First-principles data

Calculations on ordered GaAs0.875P0.125 in No. 216 with r2SCAN meta-GGA yield a peak center of the strongest Raman line of 267 cm^-1, an area percentage of the strongest Raman peak of 72, a Raman efficiency of the strongest peak of 3000 ×10⁻⁹ per cm per sr, a total Raman scattering efficiency S of 4200 ×10⁻⁹ per cm per sr and an isotropic average of the electronic dielectric tensor of 11.26. Measurements on GaAs0.875P0.125 (alloy, F-43m) find an electronic permittivity of 10.46 (single crystal, 300 K, infrared optical measurement).

Calculations on Cu2SiSe3 in No. 36 with r2SCAN meta-GGA yield a peak center of the strongest Raman line of 191 cm^-1, an area percentage of the strongest Raman peak of 22, a Raman efficiency of the strongest peak of 6900 ×10⁻⁹ per cm per sr, a total Raman scattering efficiency S of 32000 ×10⁻⁹ per cm per sr and an isotropic average of the electronic dielectric tensor of 9.65.

Calculations on In2Se2S in No. 12 with r2SCAN+rVV10 and r2SCAN yield a peak center of the strongest Raman line of 82 cm^-1, an area percentage of the strongest Raman peak of 29, a Raman efficiency of the strongest peak of 3200 ×10⁻⁹ per cm per sr, a total Raman scattering efficiency S of 11000 ×10⁻⁹ per cm per sr and an isotropic average of the electronic dielectric tensor of 6.89.

With r2SCAN+rVV10 and r2SCAN, we obtain for SeS2 in P1 a peak center of the strongest Raman line of 181 cm^-1, an area percentage of the strongest Raman peak of 20, a Raman efficiency of the strongest peak of 2100 ×10⁻⁹ per cm per sr, a total Raman scattering efficiency S of 10000 ×10⁻⁹ per cm per sr and an isotropic average of the electronic dielectric tensor of 5.18.

Calculations on Y4MgS7 in No. 8 with r2SCAN meta-GGA yield a peak center of the strongest Raman line of 337 cm^-1, an area percentage of the strongest Raman peak of 10, a Raman efficiency of the strongest peak of 88 ×10⁻⁹ per cm per sr, a total Raman scattering efficiency S of 840 ×10⁻⁹ per cm per sr and an isotropic average of the electronic dielectric tensor of 6.23.

Calculations on SrLaSbTe in R3m with r2SCAN+rVV10 and r2SCAN yield a peak center of the strongest Raman line of 146 cm^-1, an area percentage of the strongest Raman peak of 81, a Raman efficiency of the strongest peak of 7500 ×10⁻⁹ per cm per sr, a total Raman scattering efficiency S of 9200 ×10⁻⁹ per cm per sr and an isotropic average of the electronic dielectric tensor of 9.04.

Calculations on SrAl2As2O7 in No. 155 with r2SCAN meta-GGA yield a peak center of the strongest Raman line of 471 cm^-1, an area percentage of the strongest Raman peak of 23, a Raman efficiency of the strongest peak of 50 ×10⁻⁹ per cm per sr, a total Raman scattering efficiency S of 220 ×10⁻⁹ per cm per sr and an isotropic average of the electronic dielectric tensor of 2.94.

Calculations on GaAlTeO6 in P42nm with r2SCAN meta-GGA yield a peak center of the strongest Raman line of 794 cm^-1, an area percentage of the strongest Raman peak of 53, a Raman efficiency of the strongest peak of 300 ×10⁻⁹ per cm per sr, a total Raman scattering efficiency S of 560 ×10⁻⁹ per cm per sr and an isotropic average of the electronic dielectric tensor of 3.79.

Calculations on Ag2GeSeS2 in No. 36 with r2SCAN meta-GGA yield a peak center of the strongest Raman line of 388 cm^-1, an area percentage of the strongest Raman peak of 32, a Raman efficiency of the strongest peak of 11000 ×10⁻⁹ per cm per sr, a total Raman scattering efficiency S of 34000 ×10⁻⁹ per cm per sr and an isotropic average of the electronic dielectric tensor of 7.89.